## TaMo₃Se₈ in Pm, #6
rVV10 results
cell volume (12 atoms): 258.7 Å³

## Hf₂Sn₂Se₃S₅ in Cm, #8
HSE06+D3(BJ) results
cell volume: 546.4 Å³
number of formula units Z: 2

## beta-Sn₃N₄
DFT (PBE) results
cell volume (Z = 2): 240.3 Å³

## Ba₇Ca₈ZnO₁₆ in P2₁, #4
r2SCAN0 results
cell volume (64 atoms): 1089 Å³

## Li₃PbI₅ in Cm, #8
r2SCAN+rVV10 results
cell volume (18 atoms): 587.0 Å³
volume per atom: 32.61 Å³

## Sr2SbBr in P4/mmm
SOGGA results
cell volume (4 atoms): 136.7 Å³

## Cd₅CrNi₂O₈ in P4/mmm, #123
DFT (PBEsol) results
cell volume (16 atoms): 190.2 Å³

## IrTeCl in Pmmn, #59
r2SCAN+rVV10 results
cell volume: 140.8 Å³
number of atoms in the cell: 6

## Zr2VAuN in P4/mmm
AM05 results
cell volume (Z = 1): 77.12 Å³

## RhBiSb in P2₁/c, #14
DFT (r2SCAN) results
cell volume: 286.7 Å³
number of formula units Z: 4
volume per atom: 23.89 Å³

## Sn₃Ge₂Pb in P3m1, #156
PET-OMat-S (machine-learned potential) results
cell volume: 201.7 Å³
number of formula units Z: 1

## TaSeS in P63mc
DFT (r2SCAN) results
cell volume (Z = 4): 259.6 Å³

## Nb₆CN₂ in P3̄1m, #162
BLYP results
cell volume: 128.6 Å³
number of atoms in the cell: 9

## Zn2SnGeN4 in Pc
DFT (r2SCAN) results
cell volume (16 atoms): 198.7 Å³
volume per atom: 12.42 Å³

## Cu₆Hf₂ZrAs₆ in P3̄1m, #162
DFT (PBEsol) results
cell volume (15 atoms): 249.3 Å³

## CaGe2 in I4/mmm
MACE-MPA-0 (machine-learned potential) results
cell volume: 150.2 Å³
number of atoms in the cell: 6
volume per atom: 25.03 Å³

## SrCa₂Cl₆ in P3̄1m, #162
r2SCAN+rVV10 results
cell volume: 259.7 Å³
number of formula units Z: 1

## zircon-type YVO₄
r2SCANh results
cell volume (Z = 4): 317.3 Å³
volume per atom: 13.22 Å³

## Mg₂Ti₂Se₅ in P2₁/m, #11
r2SCAN+rVV10 results
cell volume (Z = 2): 378.0 Å³

## MoSi₅Ge₆ in P3m1, #156
MACE-MPA-0 (machine-learned potential) results
cell volume (12 atoms): 262.6 Å³

## LaMnAlO₄ in P1, #1
r2SCAN+U results
cell volume: 870.1 Å³
number of formula units Z: 11

## Ba₃SrFe₂Se₉ in P3m1, #156
hybrid DFT (HSE06) results
remark: not the ground state
cell volume (15 atoms): 444.2 Å³
volume per atom: 29.61 Å³

## CuZnO₂ in P4̄m2, #115
DFT (PBE) results
cell volume (4 atoms): 48.14 Å³

## La5Zn2N2 in Ima2
r2SCAN+rVV10 results
cell volume (Z = 4): 967.0 Å³